- hexagonal Ti2Pd2GaAl (No. 187): DFT (r2SCAN) N_3d(EF) of Ti in states/(eV·Ti atom) 0.94, N_4d(EF) of Pd in states/(eV·Pd atom) 0.19, N_4s(EF) of Ga in states/(eV·Ga atom) 0.027, N_4p(EF) of Ga in states/(eV·Ga atom) 0.26, N_3p(EF) of Al in states/(eV·Al atom) 0.31
- 2H-WSe2 (P63/mmc), N on Se's site next to Re on W's site: hybrid DFT (HSE06) (remark: at or just beyond a band edge in HSE06) ε(+/0) − Ev -0.04 eV, Ec − ε(+/0) 1.48 eV, ε(0/-) − Ev 1.45 eV, Ec − ε(0/-) 0.00 eV
- monoclinic Ta5Cr (No. 12): DFT (r2SCAN) ρλ figure of merit along the worst transport axis 12.9 ×10⁻¹⁶ Ω m²
- La4SnAsTe2 (P2/m): r2SCAN+rVV10 colour parameter L* 64, CIELAB a* -3, b* -2, chroma C* 4
- orthorhombic Sc6Ni5(001) surface (No. 71), top layer a half-occupied layer of Sc2Ni, then Sc2Ni and Ni: DFT (r2SCAN) surface energy γ 1.3 J m⁻²
- tetragonal Ta2Se(001) grown on B1 HoN(100): r2SCAN+rVV10 (remark: this method failed a lab check: work of separation) work of interfacial separation 0.63 J m⁻²
- L12 Pt3In (Pm-3m): LDA (VWN)+SOC DOS within ~0.2 eV of EF 0.728 states/eV per atom, average Fermi velocity 3.375 10⁵ m/s
- Ru2Ni3Al3Si2 (Amm2), +3% biaxial strain in the (001) plane, other dimensions held: MVS DOS within ~0.2 eV of EF 0.322 states/eV per atom
- monoclinic PdTcBr6 (No. 12): r2SCAN+rVV10 average volume per atom 29 Å^3/atom
- RbKNaF3 (Imm2): DFT (r2SCAN) relative permittivity εr (electronic contribution, averaged over directions) 1.915, long-wavelength index of refraction (isotropic average) 1.384
- orthorhombic CdBeSSe (No. 31), +2.4% (001) biaxial strain, out-of-plane dimension fixed: DFT (r2SCAN) elastic strain energy 11.81 meV per atom, mean in-plane stress σ∥ (positive = tensile) 3.581 GPa
- Fe3Co4Ge (P4/mmm): DFT (r2SCAN) maximum on-site magnetic moment 3.15 Bohr magnetons, volume magnetization μ0M 1.99 T, Fermi-level spin polarization magnitude 28 %, energy by which FM order is favored over the best competing order 191 meV per magnetic atom
- Ta4Mn3Fe (Pmmm): DFT (r2SCAN) E_f -0.1 eV/atom
- orthorhombic Hf2N2S (No. 71), S on the N site (S_N): r2SCAN with HSE06 band edges zero-phonon transition energy for hole capture by the q = 0 defect 2.71 eV, lattice relaxation energy for hole capture by the 0 charge state 0.63 eV, average phonon energy for hole capture in charge state 0 42 meV, lower bound on the Huang–Rhys factor S for hole capture in charge state 0 15.0, classical barrier for nonradiative hole capture in charge state 0 1.70 eV, emission peak energy for radiative hole capture in charge state 0 2.08 eV
- Pm-3m ScAl3(100) on I-42d MgGeP2(001): r2SCAN+rVV10 minimum atom–atom distance between film and substrate 2.34 angstrom
- a-Hf0.8Al0.2O1.9: r2SCAN+rVV10 (remark: a learned potential made the glass) mass per unit volume 8.52 g cm⁻³